HSE06 run on Cd2Hg3S5 [R3m, No. 160] finished: cell volume (hexagonal axes) = 773.2 Å³, number of formula units Z = 3
r2SCAN+D3(BJ) run on TiMo2S6 [Cm, No. 8] finished: cell volume V (18 atoms) = 325.6 Å³
PET-OMat-S (machine-learned potential) run on YTi2N3 [I4/mmm, No. 139] finished: unit cell volume (Z = 2) = 136.5 Å³
BLYP run on InPbI2Br [Cm, No. 8] finished: cell volume = 945.9 Å³, number of atoms in the cell = 20
PBE run on Na3H6AsO7 [R3, No. 146] finished: unit cell volume (hexagonal axes) = 502.1 Å³, number of atoms in the cell = 51, volume per atom = 9.844 Å³
HSE06 run on LaRh2GeP [I4mm, No. 107] finished: unit cell volume (Z = 2) = 173.0 Å³, volume per atom = 17.30 Å³
r2SCAN run on Pd [I4/mmm, No. 139] finished: cell volume V (2 atoms) = 30.33 Å³, volume per atom = 15.17 Å³
r2SCAN run on NiCuAu6 [I4/mmm] finished: unit-cell volume = 254.2 Å³, number of formula units Z = 2
SevenNet-0 (machine-learned potential) run on elpasolite Rb2NaNiF6 finished: unit-cell volume = 621.7 Å³, number of atoms in the cell = 40
r2SCAN+rVV10 run on CuMg12Zn3Te16 [I-43m, No. 217] finished: unit cell volume = 2038 Å³, number of atoms in the cell = 64, volume per atom = 31.85 Å³
r2SCAN run on Sc2Au2Al [P4/mbm, No. 127] finished: cell volume V (Z = 2) = 194.1 Å³
r2SCAN run on CaPdSn2 [Cmcm, No. 63] finished: volume of the unit cell = 395.8 Å³, number of formula units Z = 4, volume per atom = 24.74 Å³
r2SCAN+rVV10 run on CaAl2Se4 [Cccm, No. 66] finished: volume of the unit cell = 697.8 Å³, number of atoms in the cell = 28
r2SCAN run on Ru2FePb [Fm-3m, No. 225] finished: conventional cell volume (Z = 4) = 248.0 Å³
r2SCAN run on La2MgS4 [I-42d, No. 122] finished: cell volume V (28 atoms) = 647.6 Å³
r2SCAN run on LiMg2AlGe2 [P-4m2, No. 115] finished: unit cell volume (Z = 1) = 117.8 Å³